Simulation summary

r2SCAN meta-GGA predicts that PbCsI2Br perovskite (P4/mmm, no. 123) has a volume of the unit cell of 240.1 Å³ and a number of atoms in the cell of 5. EAM (force field) predicts that CuPt4Co3 (P4/mmm, no. 123) has a cell volume of 102.9 Å³ and a number of formula units Z of 1. DFT (PBEsol) gives LiBC (P6_3/mmc, no. 194) a cell volume of 45.11 Å³ and a number of atoms in the cell of 6. HSE06 hybrid DFT gives TiGeP2O (Cc, no. 9) a unit cell volume of 418.4 Å³ and a number of formula units Z of 4. HSE06+D3 gives KO2H3 (P21/c) a volume of the unit cell of 121.4 Å³, a number of formula units Z of 2 and a volume per atom of 10.12 Å³. r2SCAN+rVV10 gives Ba2GeTe4 (Ama2) a unit cell volume (Z = 4) of 1084 Å³. r2SCAN meta-GGA gives SrAsP (Pna2_1, no. 33) a unit-cell volume of 352.8 Å³ and a number of atoms in the cell of 12. r2SCAN meta-GGA gives FeCuKS2 (Cm, no. 8) a unit cell volume of 776.8 Å³, a number of atoms in the cell of 40 and a volume per atom of 19.42 Å³.